Simulation summary

With DFT (r2SCAN), we obtain for tetragonal LaPtGe2Al (space group I4mm) a min. optical phonon freq. at Γ (imag. as negative) of 77.28 1/cm.

With MACE-MPA-0 (machine-learned potential), we obtain for orthorhombic Zr4N (space group Cmmm) a min. optical phonon freq. at Γ (imag. as negative) of 31.74 1/cm.

With hybrid DFT (HSE06), we obtain for tetragonal CsKRb2Mg4Bi4 (space group I4mm) a min. optical phonon freq. at Γ (imag. as negative) of 49.67 1/cm.

Calculations on rhombohedral TiSnPtS6 (space group R3) (at 2 GPa) with PET-MAD-S 1.6+D3(BJ) (machine-learned potential) yield a min. optical phonon freq. at Γ (imag. as negative) of 62.87 1/cm.

Calculations on tetragonal Y2O2ClBr (space group P4mm) with MACE-MPA-0 (machine-learned potential) (remark: doubtful: it relaxed to a cell whose proportions differ from the given one's by over 8%) yield a min. optical phonon freq. at Γ (imag. as negative) of 45.59 1/cm.

Calculations on orthorhombic WMoRhCu (space group Pmmm) (on the lattice of WMoRhPt) with DFT (r2SCAN) yield a min. optical phonon freq. at Γ (imag. as negative) of 109.7 1/cm.

With hybrid DFT (HSE06), we obtain for hexagonal ScPdGa (space group P-6m2) a min. optical phonon freq. at Γ (imag. as negative) of 105.2 1/cm.

With DFT (PBEsol), we obtain for ZnNbF6 (space group P312) (at 10 GPa) a min. optical phonon freq. at Γ (imag. as negative) of 108.2 1/cm.